crystal & space group & case & method & result \\
\hline
SiN2 & Pa-3 & O on N's site & r2SCAN with HSE06 band edges & transition level above valence band (+1/0) 1.73 eV; transition level below conduction band (+1/0) 5.00 eV; transition level above valence band (0/-1) 2.58 eV; transition level below conduction band (0/-1) 4.15 eV \\
GeSi3 & P2/m & - & PBEsol & calculated smallest direct gap 0.499 eV \\
PaSi2 & P6/mmm, No. 191 & - & r2SCAN & volume 18.4 Å³/atom \\
Ba2Ti4O9F2 & C2/m, No. 12 & vacant Ti site, on the 4i (0.17, 0, 0.23) site & HSE06 & transition level above valence band (+2/+1) 0.99 eV; transition level below conduction band (+2/+1) 3.13 eV; transition level above valence band (+1/0) 1.32 eV; transition level below conduction band (+1/0) 2.80 eV; transition level above valence band (0/-1) 1.44 eV; transition level below conduction band (0/-1) 2.68 eV \\